First-principles data

## CuFeP2O7 [P1]
PBEsol+U results
remark: signs depend on the cell's orientation
piezoelectric modulus d34: -2.7 pC/N
piezoelectric modulus d36: 0.2 pC/N

## ZnCr2TiO6 [R3]
r2SCAN+U and HSE06 results
remark: signs depend on the cell's orientation
piezoelectric modulus d11: -1.6 pC/N
piezoelectric modulus d14: 1.4 pC/N
piezoelectric modulus d15: -9.9 pC/N
piezoelectric modulus d22: -2.4 pC/N
piezoelectric modulus d31: -2.1 pC/N
piezoelectric modulus d33: 1.3 pC/N

## C4H2N5O6Rb [Pc]
r2SCAN+rVV10 and r2SCAN results
remark: signs depend on the cell's orientation
piezoelectric modulus d11: 4.1 pC/N
piezoelectric modulus d12: -1.5 pC/N
piezoelectric modulus d13: -3.7 pC/N
piezoelectric modulus d15: -1.3 pC/N
piezoelectric modulus d24: 19.3 pC/N
piezoelectric modulus d26: -3.3 pC/N

## IrSrTeO6 [P312]
r2SCAN and HSE06 results
remark: signs depend on the cell's orientation
piezoelectric modulus d14: -2.1 pC/N
piezoelectric modulus d22: -1.3 pC/N

## V5MgO12 [P1]
r2SCAN+U and HSE06 results
remark: signs depend on the cell's orientation
piezoelectric modulus d21: 0.6 pC/N
piezoelectric modulus d22: 1.5 pC/N
piezoelectric modulus d23: -1.9 pC/N
piezoelectric modulus d24: 3.2 pC/N
piezoelectric modulus d25: -1.6 pC/N
piezoelectric modulus d26: 0.9 pC/N

## BeHgTe2 [Cm]
r2SCAN+rVV10 and r2SCAN results
remark: signs depend on the cell's orientation
piezoelectric modulus d31: -0.2 pC/N
piezoelectric modulus d32: -2.1 pC/N
piezoelectric modulus d33: 1.6 pC/N
piezoelectric modulus d35: -4.0 pC/N

## hexagonal potassium fluorosilicate
r²SCAN results
remark: signs depend on the cell's orientation
piezoelectric modulus d15: 0.5 pC/N
piezoelectric modulus d31: 1.3 pC/N
piezoelectric modulus d33: -0.6 pC/N

## half-Heusler SnCoV [F-43m]
r²SCAN results
remark: signs depend on the cell's orientation
piezoelectric modulus d14: -56.5 pC/N

## RbAlSiO4 [Pna21]
r²SCAN results
remark: signs depend on the cell's orientation
piezoelectric modulus d15: 11.0 pC/N
piezoelectric modulus d24: 4.2 pC/N
piezoelectric modulus d31: 2.8 pC/N
piezoelectric modulus d32: 0.2 pC/N
piezoelectric modulus d33: -4.0 pC/N

## Ga4AsP3 [P-43m]
r²SCAN results
remark: signs depend on the cell's orientation
piezoelectric modulus d14: 2.4 pC/N

## Al2SiS [I-42d]
r²SCAN results
remark: signs depend on the cell's orientation
piezoelectric modulus d14: 3.8 pC/N
piezoelectric modulus d36: 2.2 pC/N

## WZnMg2N4 [I-42m]
r²SCAN results
remark: signs depend on the cell's orientation
piezoelectric modulus d14: -4.7 pC/N
piezoelectric modulus d36: -3.5 pC/N

## In3CuSe5 [P1]
r2SCAN+rVV10 and r2SCAN results
remark: signs depend on the cell's orientation
piezoelectric modulus d31: 2.8 pC/N
piezoelectric modulus d32: -0.3 pC/N
piezoelectric modulus d33: -1.2 pC/N
piezoelectric modulus d34: 3.6 pC/N
piezoelectric modulus d35: -4.2 pC/N
piezoelectric modulus d36: 7.1 pC/N

## Mg2NbVO6 [R3]
r2SCAN+U and HSE06 results
remark: signs depend on the cell's orientation
piezoelectric modulus d11: 2.9 pC/N
piezoelectric modulus d14: 3.8 pC/N
piezoelectric modulus d15: -4.8 pC/N
piezoelectric modulus d22: 0.9 pC/N
piezoelectric modulus d31: -1.1 pC/N
piezoelectric modulus d33: 3.9 pC/N

## CAs2O5 [P1]
r2SCAN+rVV10 and r2SCAN results
remark: signs depend on the cell's orientation
piezoelectric modulus d31: -0.1 pC/N
piezoelectric modulus d32: 4.5 pC/N
piezoelectric modulus d33: -4.4 pC/N
piezoelectric modulus d34: 26.5 pC/N
piezoelectric modulus d35: -25.4 pC/N
piezoelectric modulus d36: -9.6 pC/N

## Nb4Li3O12 [P1]
r2SCAN and HSE06 results
remark: signs depend on the cell's orientation
piezoelectric modulus d31: 1.1 pC/N
piezoelectric modulus d32: 1.8 pC/N
piezoelectric modulus d33: -9.3 pC/N
piezoelectric modulus d34: 0.3 pC/N
piezoelectric modulus d35: -5.6 pC/N
piezoelectric modulus d36: -5.0 pC/N

## GaAl2N3 [Cc]
r²SCAN results
remark: signs depend on the cell's orientation
piezoelectric modulus d11: 1.0 pC/N
piezoelectric modulus d12: -1.0 pC/N
piezoelectric modulus d13: 0.0 pC/N
piezoelectric modulus d15: 1.4 pC/N
piezoelectric modulus d24: 1.6 pC/N
piezoelectric modulus d26: -2.0 pC/N

## Ga5O8H [P63mc]
r²SCAN results
remark: signs depend on the cell's orientation
piezoelectric modulus d15: 7.2 pC/N
piezoelectric modulus d31: 0.5 pC/N
piezoelectric modulus d33: -0.2 pC/N

## BaGa2As2O7 [R32]
r²SCAN results
remark: signs depend on the cell's orientation
piezoelectric modulus d11: -3.6 pC/N
piezoelectric modulus d14: -0.6 pC/N

## defect chalcopyrite cadmium indium selenide
r2SCAN+rVV10 and r2SCAN results
remark: signs depend on the cell's orientation
piezoelectric modulus d14: 9.4 pC/N
piezoelectric modulus d15: 0.6 pC/N
piezoelectric modulus d31: 0.5 pC/N
piezoelectric modulus d36: 11.5 pC/N

## Al4SiC4 [P63mc]
r²SCAN results
remark: signs depend on the cell's orientation
piezoelectric modulus d15: 0.2 pC/N
piezoelectric modulus d31: 0.0 pC/N
piezoelectric modulus d33: -0.8 pC/N

## La2BaGe2S8 [Cc]
r2SCAN+rVV10 and r2SCAN results
remark: signs depend on the cell's orientation
piezoelectric modulus d31: -5.3 pC/N
piezoelectric modulus d32: 4.6 pC/N
piezoelectric modulus d33: -0.8 pC/N
piezoelectric modulus d35: 14.1 pC/N

## AlGaCoO4 [P41]
r2SCAN+U and HSE06 results
remark: signs depend on the cell's orientation
piezoelectric modulus d14: 0.2 pC/N
piezoelectric modulus d15: -0.1 pC/N
piezoelectric modulus d31: -0.1 pC/N
piezoelectric modulus d33: 0.1 pC/N

## GaInAg2S4 [I-4]
r²SCAN results
remark: signs depend on the cell's orientation
piezoelectric modulus d14: 16.0 pC/N
piezoelectric modulus d15: -0.9 pC/N
piezoelectric modulus d31: -1.7 pC/N
piezoelectric modulus d36: 7.5 pC/N